Computed values

Calculations on orthorhombic ordered PbGe₀.₅Sn₀.₅ [Pmm2, orthorhombic] (at p = 4.5 GPa) with DFT-PBEsol yield a DOS near EF (about ±0.2 eV) of 0.208 states/eV per atom.
Calculations on tetragonal Ni₂B [I4/mcm, tetragonal] (under +2.25% shear between [001] and [100]) with SCAN+rVV10 yield a DOS near EF (about ±0.2 eV) of 0.576 states/eV per atom.
With SG4, we obtain for the (11-20) surface of PtCu4Ga [P-3m1] (4.1 Å film) (remark: doubtful: the k-mesh, or the interpolation on it, may be too coarse) a DOS near EF (about ±0.2 eV) of 0.527 states/eV per atom.
Calculations on tetragonal LiAu₃Y₄ [P4/mmm, tetragonal] (biaxially strained by +2.4% in the (001) plane, cell otherwise fixed) with DFT-r2SCAN yield a DOS near EF (about ±0.2 eV) of 0.591 states/eV per atom, a strain-induced change in total energy of 12.95 meV atom⁻¹ and a mean in-plane normal stress in the tension-positive convention of 3.478 GPa.
With SG4, we obtain for ScNi4Zn [F-43m] (+1.5% biaxial strain in the (001) plane, other dimensions held) a DOS near EF (about ±0.2 eV) of 0.679 states/eV per atom.
With DFT (LDA), we obtain for VS2 [R3m] (-3.6% uniaxial strain along [1-100], other dimensions held) a DOS near EF (about ±0.2 eV) of 0.950 states/eV per atom, a ⟨vF⟩ of 2.080 10⁵ m/s and a largest atomic spin magnetic moment of 0.000 μB.
Calculations on MgLa3O [Pm-3m] with DFT-HSE06 yield a DOS near EF (about ±0.2 eV) of 0.549 states/eV per atom.
With WC, we obtain for cubic V [Pm3̄n, cubic] a DOS near EF (about ±0.2 eV) of 1.390 states/eV per atom.
Calculations on rhombohedral Al₃Co₃Si [R3̄m, rhombohedral] with PBEsol+SOC yield a DOS near EF (about ±0.2 eV) of 0.621 states/eV per atom, a largest atomic spin magnetic moment of 0.247 μB and a maximum absolute local orbital moment of 0.005 μB.
Calculations on orthorhombic AlGaZn₂La [Imm2, orthorhombic] with DFT-HSE06 yield a DOS near EF (about ±0.2 eV) of 0.228 states/eV per atom.
With DFT (LDA), we obtain for Ba2N [R-3m] a DOS near EF (about ±0.2 eV) of 0.668 states/eV per atom and a ⟨vF⟩ of 2.739 10⁵ m/s.
With r2SCAN+SOC, we obtain for rhombohedral Y₃N₂ (112̄0) [R3̄m, rhombohedral] (5.2 Å thick film) a DOS near EF (about ±0.2 eV) of 0.765 states/eV per atom.